Simulation summary

tetragonal Ce₃Ti₂N₆ (space group I4/mmm, no. 139)
functional: r²SCAN shifted to the HSE06 gap
refractive index in the long-wavelength limit: 3.40
high-frequency dielectric constant ε_∞: 11.6
refractive index n (λ = 589 nm): 3.28
long-wavelength birefringence: 0.041
birefringence (λ = 589 nm): 0.175
optical absorption edge at 1 μm⁻¹ (direct transitions only): 1.28 eV

orthorhombic MnGaB (space group Cmcm, no. 63), (131)-oriented surface
functional: DFT-r2SCAN
vacuum work function: 4.62 eV

orthorhombic Y₂ZnB₂ (space group Cmmm, no. 65)
functional: DFT-r2SCAN
Im ε_inter at ħω = 0.5 eV: 34
Im ε_inter at ħω = 0.75 eV: 19
Im ε_inter at ħω = 1 eV: 11
Im ε_inter at ħω = 1.25 eV: 9.8
Im ε_inter at ħω = 1.5 eV: 11
Im ε_inter at ħω = 2 eV: 12

monoclinic La₂Mo₃O₁₂ (space group C2/c, no. 15), (010)-oriented surface, outermost layer 2 O, subsurface 4 O, from the bulk band edges
functional: DFT-r2SCAN
E_vac − E_CBM: 4.05 eV

orthorhombic MgIr₂B₂ (space group Fddd, no. 70)
functional: DFT-r2SCAN
DOS at E_F with SOC: 0.09 per eV per atom
cohesive energy including spin-orbit coupling: 5.85 eV per atom

tetragonal Ta₂FePtSn₂ (space group I4̄2d, no. 122), iron vacancy, in the growth environment that most promotes this defect
functional: r²SCAN with HSE06 band edges
remark: further charges may be stable
formation energy in the +2 charge state with the Fermi level at the valence band maximum: 1.39 eV
formation energy in the +1 charge state with the Fermi level at the valence band maximum: 2.44 eV
formation energy in the 0 charge state with the Fermi level at the valence band maximum: 3.56 eV
formation energy in the -1 charge state with the Fermi level at the valence band maximum: 4.79 eV

Al4AsS3 (space group I4/mmm), +2.4% uniaxial strain along [001]
functional: CHGNet 0.3.0 (machine-learned potential)
lowest optical-branch frequency at the BZ center (negative for an imaginary mode): -502.5 cm⁻¹

monoclinic La₂O(CN₂)₂ (space group C2/c, no. 15), at T = 300 K
functional: DFT-r2SCAN
phonon frequency below which 50% of the heat is carried for a grain size of 100 nm: 61 cm⁻¹
phonon frequency below which 90% of the heat is carried for a grain size of 100 nm: 170 cm⁻¹